Simulation summary

Tl2SmP2S7 (C2/c)
functional: r2SCAN+rVV10
mean atomic volume: 24.9 Å³ per atom

Sr2SbI (R-3m)
functional: DFT-PBEsol
mean atomic volume: 38.3 Å³ per atom